First-principles data

r²SCAN+rVV10 run on Eu5Cd2Sb5F [Cmcm] finished: magnetic moment = 2.67 μB per atom
r²SCAN+D4 run on GeNbTe6 [Pm] finished: exfoliation energy = 26.3 meV/Å^2, exfoliation energy E_exf (dispersion term omitted) = 13.18 meV/Å^2